Crystal & Space group & Theory & Result \\
\hline
VNi2Zn & P4/mmm & r²SCAN & electron phonon coupling lambda 0.29; three lowest branches share of lambda 30 %; superconducting temperature 0.00 K; superconducting temperature anisotropic 0.36 K; Sommerfeld coefficient with phonon enhancement 6.9 mJ/(K² mol of formula units); states of both spins at Fermi level 0.57 per eV per atom \\
L10 PdZn & P4/mmm & r²SCAN & electron phonon coupling lambda 0.18; three lowest branches share of lambda 74 %; superconducting temperature 0.00 K; superconducting temperature anisotropic 0.00 K; Sommerfeld coefficient with phonon enhancement 1.1 mJ/(K² mol of formula units); states of both spins at Fermi level 0.20 per eV per atom \\
hexagonal V₃AlC₂ & P6₃/mmc & r²SCAN & electron phonon coupling lambda 0.27; three lowest branches share of lambda 10 %; superconducting temperature 0.00 K; superconducting temperature anisotropic 0.00 K; Sommerfeld coefficient with phonon enhancement 8.3 mJ/(K² mol of formula units); states of both spins at Fermi level 0.46 per eV per atom \\
CaMg2Zn9 & R-3m & r²SCAN & electron phonon coupling lambda 0.36; three lowest branches share of lambda 16 %; superconducting temperature 0.11 K; superconducting temperature anisotropic 0.11 K; superconducting temperature by McMillan's formula 0.13 K; superconducting temperature by Allen and Dynes formula 0.13 K \\
rhombohedral Y₈C₃NS₄ & R3̄m & r²SCAN & electron phonon coupling lambda 0.19; three lowest branches share of lambda 8 %; superconducting temperature 0.00 K; superconducting temperature anisotropic 0.00 K; Sommerfeld coefficient with phonon enhancement 6.3 mJ/(K² mol of formula units); states of both spins at Fermi level 0.14 per eV per atom \\
B2 RuAl & Pm3̄m & r²SCAN & electron phonon coupling lambda 0.38; three lowest branches share of lambda 86 %; superconducting temperature 0.25 K; superconducting temperature anisotropic 0.34 K; superconducting temperature by McMillan's formula 0.28 K; superconducting temperature by Allen and Dynes formula 0.28 K \\
BaNiZn2 & Cmcm & r²SCAN & electron phonon coupling lambda 0.46; three lowest branches share of lambda 21 %; superconducting temperature 0.53 K; superconducting temperature anisotropic 0.63 K; superconducting temperature by McMillan's formula 0.61 K; superconducting temperature by Allen and Dynes formula 0.62 K \\